Computed values

r²SCAN run on Rb5AgP2 in P63/mmc finished: unit cell volume = 590.6 Å³, number of formula units Z = 2
DFT-LDA run on ordered Ge0.5Sn0.5OCl in P4mm finished: volume of the conventional unit cell (6 atoms) = 94.65 Å³, volume per atom = 15.77 Å³
MACE-MPA-0 (machine-learned potential) run on PbBiFeTiO6 in Imm2 finished: cell volume V (20 atoms) = 285.9 Å³, volume per atom = 14.30 Å³
MS-B86bl run on YNiGe in P63/mmc finished: cell volume (Z = 2) = 109.7 Å³
r2SCAN+rVV10 run on Tl2GeSe2S in C2/m finished: cell volume V (Z = 4) = 678.0 Å³, volume per atom = 28.25 Å³
r2SCAN+rVV10 run on CsKZrO3 in C2/m finished: unit cell volume = 408.0 Å³, number of atoms in the cell = 24
GGA-PBE run on Cs2NaAlAs2 in Ibam finished: volume of the unit cell = 781.2 Å³, number of formula units Z = 4
EAM (force field) run on Co5Ni in Cmmm finished: unit cell volume = 133.4 Å³, number of atoms in the cell = 12
BEEF-vdW run on Sr2Li2HfSe5 in C2/m finished: volume of the conventional unit cell = 502.7 Å³, number of atoms in the cell = 20
SevenNet-l3i5 (machine-learned potential) run on Lu4MgHgS8 in F-43m finished: unit cell volume = 1357 Å³, number of formula units Z = 4
r²SCAN run on ordered W0.5Mo0.5N in Amm2 finished: volume of the conventional unit cell = 162.3 Å³, number of atoms in the cell = 16, volume per atom = 10.15 Å³
r2SCAN+rVV10 run on Mg2Sc2Se5 in P-3m1 finished: unit cell volume (Z = 1) = 227.5 Å³